With PET-OMAD-S (machine-learned potential), we obtain for YLuP₂O₈ in I4̄m2 a mean linear thermal expansion coefficient at 300 K of 4.391 10⁻⁶/K, a thermal expansion coefficient across the c axis at 300 K of 7.151 10⁻⁶/K, a thermal expansion coefficient along the c axis at 300 K of -1.129 10⁻⁶/K, a mean Grüneisen parameter at 300 K of 0.725, a heat capacity at constant pressure at 300 K of 205.2 J/(mol K) and an entropy at 298.15 K of 204.2 J/(mol K).
Calculations on B1 KI with PET-OMAD-S (machine-learned potential) yield a mean linear thermal expansion coefficient at 300 K of 39.00 10⁻⁶/K, a mean Grüneisen parameter at 300 K of 1.454, a heat capacity at constant pressure at 300 K of 51.86 J/(mol K) and an entropy at 298.15 K of 109.84 J/(mol K). In the lab, KI (Fm-3m) shows a linear thermal expansion coefficient of 40 10⁻⁶/K (NaCl structure, 283 K, dilatometer), a Grüneisen parameter of 1.45 (NaCl structure, 298 K, thermal expansion data), a heat capacity of 52.98 J/(mol K) (cubic) and a standard entropy of 106.34 J/(mol K) (B1, 298 K).
Calculations on B2 CaPd with PBEsol yield a mean linear thermal expansion coefficient at 300 K of 18.05 10⁻⁶/K, a mean Grüneisen parameter at 300 K of 1.773, a heat capacity at constant pressure at 300 K of 50.02 J/(mol K) and an entropy at 298.15 K of 83.82 J/(mol K).
Calculations on rock-salt YSb in Fm3̄m with PET-OMAD-S (machine-learned potential) yield a mean linear thermal expansion coefficient at 300 K of 9.811 10⁻⁶/K, a mean Grüneisen parameter at 300 K of 1.393, a heat capacity at constant pressure at 300 K of 48.92 J/(mol K) and an entropy at 298.15 K of 79.74 J/(mol K).